Computed values

compound; symmetry; theory; unit cell volume [Å³]; number of atoms in the cell; volume per atom [Å³]
ditellurium iodide; C2/m; r2SCAN+D3(BJ); 464.6; 12; 38.71